Ag2Ta4O11 (space group R-3c), for T = 300 K by DFT (r2SCAN) => intragrain lattice thermal conductivity along a for a grain size of 100 nm 1.3 W/m-K, intragranular κ_lat along the b axis (grain size 100 nm) 1.3 W/m-K, intragranular κ_lat along the c axis (grain size 100 nm) 1.9 W/m-K
Ca2FeAlO5 (space group Ima2), for T = 300 K by r²SCAN+U => intragrain lattice thermal conductivity along a for a grain size of 100 nm 2.0 W/m-K, intragranular κ_lat along the b axis (grain size 100 nm) 2.4 W/m-K, intragranular κ_lat along the c axis (grain size 100 nm) 3.0 W/m-K
V3As2O9 (space group P4bm), for T = 600 K by r²SCAN+U+rVV10 => intragrain lattice thermal conductivity along a for a grain size of 100 nm 3.2 W/m-K, intragranular κ_lat along the b axis (grain size 100 nm) 3.2 W/m-K, intragranular κ_lat along the c axis (grain size 100 nm) 1.9 W/m-K
BaSr2S3 (space group P-3m1), for T = 300 K by r²SCAN+rVV10 => intragrain lattice thermal conductivity along a for a grain size of 100 nm 3.8 W/m-K, intragranular κ_lat along the b axis (grain size 100 nm) 3.8 W/m-K, intragranular κ_lat along the c axis (grain size 100 nm) 3.0 W/m-K
β-NaFeO2-type CdGeN2, for T = 300 K by DFT (r2SCAN) => intragrain lattice thermal conductivity along a for a grain size of 100 nm 6.3 W/m-K, intragranular κ_lat along the b axis (grain size 100 nm) 7.5 W/m-K, intragranular κ_lat along the c axis (grain size 100 nm) 7.0 W/m-K
FeV(PO4)2F2 (space group P-1), for T = 600 K by r²SCAN+U => intragrain lattice thermal conductivity along a for a grain size of 100 nm 3.4 W/m-K, intragranular κ_lat along the b axis (grain size 100 nm) 2.6 W/m-K, intragranular κ_lat along the c axis (grain size 100 nm) 3.2 W/m-K
AlAsO4 (space group Cmmm), for T = 600 K by DFT (r2SCAN) => intragrain lattice thermal conductivity along a for a grain size of 100 nm 14 W/m-K, intragranular κ_lat along the b axis (grain size 100 nm) 7.4 W/m-K, intragranular κ_lat along the c axis (grain size 100 nm) 22 W/m-K
Hf3SnO8 (space group P2), at 600 K by DFT (r2SCAN) => intragrain lattice thermal conductivity along a for a grain size of 100 nm 4.5 W/m-K, intragranular κ_lat along the b axis (grain size 100 nm) 3.1 W/m-K, intragranular κ_lat along the c axis (grain size 100 nm) 4.7 W/m-K